Computed values

| Crystal | Symmetry | Functional | Result |
|---|---|---|---|
| orthorhombic Sr₃CrN₃ | Cmcm, no. 63 | r²SCAN | hole effective mass along the c axis 2.2 mₑ; hole mass along the a-axis 4.6 mₑ; mh* (∥ b) 9.8 mₑ |
| Na4(SeO4)2·3H2O | Fdd2 | r²SCAN | hole mass along the a-axis 12 mₑ; hole effective mass along the c axis 24 mₑ |
| monoclinic BaAgNbS₄ | P2₁/m, no. 11 | r2SCAN+rVV10 | valence-band hole effective mass at an angle of 6° to the reciprocal axis a* 1.0 mₑ; mh* (∥ b) 2.1 mₑ; hole effective mass at 6° from the c axis 2.8 mₑ |
| trigonal NaMgGaF₆ | P3̄1c, no. 163 | r²SCAN | mh (∥ ab) 27 mₑ; hole effective mass along the c axis 11 mₑ |
| LaICl2 | P21/m | r2SCAN+rVV10 | hole effective mass at 4° from the a axis 0.94 mₑ; mh* (∥ b) 3.3 mₑ; hole effective mass mh* at 4° from the (001) normal 19 mₑ |
| K2AgVCl6 | I4/m | r2SCAN+U+rVV10 | mh (∥ ab) 6.9 mₑ; hole effective mass along the c axis 4.3 mₑ |
| triclinic C₁₅H₁₅BrN₂O₃ | P1̄, no. 2 | r2SCAN+rVV10 | hole effective mass mh* at 14° from the (001) normal 7.5 mₑ; effective mass of holes at 6° to the b-axis 16 mₑ |
| LiAgSc2Se4 | P2/m | r²SCAN | hole effective mass at 13° from the a axis 0.23 mₑ; mh* (∥ b) 0.54 mₑ; hole effective mass mh* at 13° from the (001) normal 1.1 mₑ |